Calculated properties

PBEsol gives half-Heusler TiNiSn (F-43m) a cell volume V of 202.2 Å³ and a number of atoms in the cell of 12.

PET-MAD-S 1.6 (machine-learned potential) predicts that CrSi2 (P6422) has a cell volume V of 105.0 Å³ and a number of formula units Z of 3.

PBEsol gives Br5 Cs2 O1 Ta1 (I4mm, tetragonal) a unit cell volume (18 atoms) of 597.6 Å³.

r2SCAN+rVV10 predicts that titanium copper phosphide (TiCu$_3$P$_2$) (P2/m) has a unit cell volume of 1071 Å³, a number of atoms in the cell of 78 and a volume per atom of 13.73 Å³.